Simulation summary

Cu3SbTe4 (Pmn21, #31), Sn substitutional on Sb, site fraction 1/4 by DFT-r2SCAN => substitution energy E_sub -0.80 eV
CsH2I (Pmmn), Cl substituting for I, 1 in 8 by DFT-PBEsol => substitution energy E_sub -0.55 eV
Cu9Al2Ge (P4/mmm, #123), In substitutional on Ge, site fraction 1/4 by DFT-PBEsol => substitution energy E_sub 0.31 eV
In2Ga3AlAs6 (P-4m2, #115), Hg substitutional on Ga (site 2 of 2), site fraction 1/6 by r2SCAN+D3(BJ) (remark: doubtful: it includes the strain energy of another functional's geometry) => substitution energy E_sub 1.67 eV
CsCaHF2 (P4/mmm), Bi substituting for Ca, 1 in 6 by r2SCAN+rVV10 => substitution energy E_sub 6.60 eV
Ba2SrGa (P4/mmm, #123), La substitutional on Ba, site fraction 1/16 by DFT-PBEsol => substitution energy E_sub 0.14 eV
Zr3Zn3N (Fd-3m, #227), vanadium substitutional on Zr, site fraction 1/12 by DFT-r2SCAN => substitution energy E_sub 1.11 eV
Ge4Sb2Te7 (R-3m), Cl substituting for Te (site 4 of 4), 1 in 28 by PET-OMAD-S (machine-learned potential) (remark: doubtful: it includes the strain energy of another functional's geometry) => substitution energy E_sub -0.46 eV